Bi2TiO5 (Cmc21) was studied in G0W0@r2SCAN, with spin-orbit coupling where it matters, at 300 K, where its density-of-states mass of the holes by G0W0 equals 2.01 mₑ.